Compound & Space group & Method & Remark & Result \\
\hline
GaAlN$_2$ & Pmc2$_1$ & DFT (r2SCAN) & signs depend on the cell's orientation & electrooptic constant r$_{33}$ 1.27 pm/V; electrooptic constant r$_{13}$ -0.53 pm/V; electrooptic constant r$_{23}$ -0.51 pm/V; electrooptic constant r$_{51}$ -0.30 pm/V; electrooptic constant r$_{42}$ -0.23 pm/V \\
yttrium orthoaluminate (YAlO$_3$) & Pmc2$_1$ & DFT (r2SCAN) & signs depend on the cell's orientation & electrooptic constant r$_{33}$ 2.18 pm/V; electrooptic constant r$_{23}$ 1.52 pm/V; electrooptic constant r$_{13}$ 1.27 pm/V; electrooptic constant r$_{51}$ 0.86 pm/V; electrooptic constant r$_{42}$ 0.38 pm/V \\
langasite (La$_3$Ga$_5$SiO$_{14}$) & P3 & DFT (r2SCAN) & signs depend on the cell's orientation & electrooptic constant r$_{13}$ 6.59 pm/V; electrooptic constant r$_{33}$ 5.64 pm/V; electrooptic constant r$_{11}$ 3.34 pm/V; electrooptic constant r$_{41}$ -1.68 pm/V; electrooptic constant r$_{22}$ 1.47 pm/V; electrooptic constant r$_{51}$ 0.42 pm/V \\
wurtzite LaN & P63mc & DFT (r2SCAN) & signs depend on the cell's orientation & electrooptic constant r$_{33}$ -9.11 pm/V; electrooptic constant r$_{13}$ 7.01 pm/V; electrooptic constant r$_{51}$ 2.74 pm/V \\
RbZn2(BO3)Cl2 & R32 & DFT (r2SCAN) & signs depend on the cell's orientation & electrooptic constant r$_{11}$ 0.52 pm/V; electrooptic constant r$_{41}$ -0.08 pm/V \\
ABW-type LiZnPO$_4$·H$_2$O & - & DFT (r2SCAN) & signs depend on the cell's orientation & electrooptic constant r$_{42}$ 0.73 pm/V; electrooptic constant r$_{23}$ 0.68 pm/V; electrooptic constant r$_{13}$ 0.65 pm/V; electrooptic constant r$_{33}$ -0.57 pm/V; electrooptic constant r$_{51}$ 0.50 pm/V \\
Cd2Ge2AsP3 & C2 & DFT (r2SCAN) & signs depend on the cell's orientation & electrooptic constant r$_{61}$ 3.41 pm/V; electrooptic constant r$_{43}$ -3.39 pm/V; electrooptic constant r$_{12}$ 3.38 pm/V; electrooptic constant r$_{32}$ -3.37 pm/V; electrooptic constant r$_{41}$ -2.84 pm/V; electrooptic constant r$_{52}$ -2.63 pm/V \\
LiMgAlH$_6$ & P321 & DFT (r2SCAN) & signs depend on the cell's orientation & electrooptic constant r$_{41}$ -0.31 pm/V; electrooptic constant r$_{11}$ -0.27 pm/V \\
C$_{14}$H$_{20}$Cl$_2$N$_2$Na$_2$O$_7$S$_2$ & C2 & r2SCAN and r2SCAN+rVV10 & signs depend on the cell's orientation & electrooptic constant r$_{43}$ -0.71 pm/V; electrooptic constant r$_{32}$ -0.42 pm/V; electrooptic constant r$_{41}$ 0.38 pm/V; electrooptic constant r$_{22}$ 0.13 pm/V; electrooptic constant r$_{61}$ -0.06 pm/V; electrooptic constant r$_{63}$ 0.05 pm/V \\
ZnBe$_2$Se$_3$ & Cc & DFT (r2SCAN) & signs depend on the cell's orientation & electrooptic constant r$_{42}$ 0.32 pm/V; electrooptic constant r$_{13}$ 0.30 pm/V; electrooptic constant r$_{31}$ 0.07 pm/V; electrooptic constant r$_{53}$ -0.06 pm/V \\
Ag$_2$TiTeO$_6$ & R3 & DFT (r2SCAN) & signs depend on the cell's orientation & electrooptic constant r$_{22}$ -3.62 pm/V; electrooptic constant r$_{33}$ 2.54 pm/V; electrooptic constant r$_{51}$ 1.58 pm/V; electrooptic constant r$_{11}$ 1.23 pm/V; electrooptic constant r$_{41}$ -0.42 pm/V; electrooptic constant r$_{13}$ -0.06 pm/V \\
Sr2ZnAs2 & Cmc21 & r2SCAN and r2SCAN+rVV10 & signs depend on the cell's orientation & electrooptic constant r$_{42}$ -0.88 pm/V; electrooptic constant r$_{13}$ 0.84 pm/V; electrooptic constant r$_{51}$ 0.58 pm/V; electrooptic constant r$_{33}$ 0.44 pm/V; electrooptic constant r$_{23}$ 0.35 pm/V \\